a calculation of effective masses (r2SCAN on HSE06's structure, without spin-orbit coupling) run on Na2MgSiO4 in Pc finished: distance from the electrons' edge to the other spin's = 0.00 eV, electrons' distance to the next band at their edge = 3.03 eV, holes' least distance to the next band, among the states near their edge = 0.01 eV, hole mass in the lightest direction = 3.82 mₑ, hole mass in the heaviest direction = 13.09 mₑ, distance from the holes' edge to the other spin's = 0.00 eV